First-principles data

* Ba7B16O31 (space group C2): r2SCAN meta-GGA cell volume V (Z = 2) 1494 Å³
* Pd2SbTe2 (space group P63/mmc): r²SCAN+rVV10 unit cell volume 229.6 Å³, number of atoms in the cell 10
* IrF4 (space group Fdd2): r2SCAN meta-GGA unit cell volume 512.4 Å³, number of formula units Z 8
* Ca6Se4S (space group C2): r²SCAN+D4 volume of the unit cell 597.6 Å³, number of atoms in the cell 22
* SnSiGe2Se8 (space group C2): HSE06 hybrid DFT unit cell volume (24 atoms) 704.9 Å³, volume per atom 29.37 Å³
* CeOs2RhB2 (space group Cmmm): r2SCAN meta-GGA cell volume 160.6 Å³, number of formula units Z 2, volume per atom 13.38 Å³
* TiZrS2Se2 (space group P3m1): PBE+D3(BJ) cell volume 126.7 Å³, number of formula units Z 1
* Sn3Ir3Ru3InMg2 (space group Imm2): HISS cell volume (24 atoms) 372.1 Å³, volume per atom 15.50 Å³
* K2EuSiSe5 (space group P21/c): vdW-DF-cx cell volume (Z = 4) 996.1 Å³
* Zr4TaGe4 (space group P41): r2SCAN meta-GGA cell volume V 670.0 Å³, number of formula units Z 4, volume per atom 18.61 Å³
* Ca3Zr4As3 (space group P21/m): r2SCAN meta-GGA volume of the conventional unit cell (20 atoms) 495.4 Å³
* Ga9MgLa10O30 (space group P-1): r2SCAN meta-GGA cell volume V 592.0 Å³, number of formula units Z 1
* delafossite AgAlO2 (space group R-3m): r2SCAN meta-GGA unit cell volume (hexagonal axes) 131.9 Å³, number of formula units Z 3
* Bi2O2Se (space group I4/mmm): DFT-LDA unit cell volume (10 atoms) 182.9 Å³
* NiCuRb2Cl6 (space group P-3m1): PET-OMat-S (machine-learned potential) unit cell volume 258.5 Å³, number of atoms in the cell 10, volume per atom 25.85 Å³
* V2HfBaO8 (space group P-3m1): DFT-LDA cell volume V (Z = 1) 190.6 Å³, volume per atom 15.88 Å³
* TiYSi (space group F-43m): r2SCAN meta-GGA cell volume (Z = 4) 276.1 Å³
* Al4Sb3P (space group P-43m): PET-OMAD-S (machine-learned potential) cell volume (8 atoms) 213.5 Å³, volume per atom 26.68 Å³
* Ra2MnNbO6 (space group I4/mmm): r²SCAN+U+rVV10 unit cell volume 279.0 Å³, number of formula units Z 2, volume per atom 13.95 Å³
* LuTlTe2 (space group P63/mmc): r²SCAN+SOC conventional cell volume (Z = 2) 269.1 Å³
* In2K2S3Te (space group C2): DFT (PBEsol) volume of the unit cell 499.7 Å³, number of formula units Z 2
* La5SeP4 (space group R-3m): PET-MAD-S 1.6 (machine-learned potential) volume of the conventional unit cell (hexagonal axes) 832.2 Å³, number of formula units Z 3, volume per atom 27.74 Å³
* Al2InP3 (space group P3m1): DFT (PBE) cell volume V 135.6 Å³, number of atoms in the cell 6, volume per atom 22.59 Å³
* CoMgS2 (space group P21/c): r²SCAN+rVV10 volume of the unit cell 329.0 Å³, number of atoms in the cell 16, volume per atom 20.56 Å³
* HfLa2N2Se2 (space group P-6m2): r2SCAN meta-GGA conventional cell volume (7 atoms) 149.3 Å³
* TlOBr (space group Pmmn): rev-vdW-DF2 unit cell volume (Z = 2) 140.8 Å³
* Pb2Au2La (space group I4/mmm): MS0 unit-cell volume 261.6 Å³, number of atoms in the cell 10
* YbKBr3 (space group Cm): r²SCAN+rVV10 unit cell volume (Z = 2) 359.2 Å³, volume per atom 35.92 Å³
* cubic BP: DFT (PBEsol) unit cell volume (8 atoms) 92.37 Å³
* Ba3Zn2Ge2 (space group Immm): DFT-LDA cell volume V 393.8 Å³, number of formula units Z 2
* SnZn2O4 (space group Pbam): DFT (PBE) unit cell volume (14 atoms) 169.4 Å³
* AgCoMnO4 (space group Pnma): PBE+U volume of the unit cell 336.3 Å³, number of formula units Z 4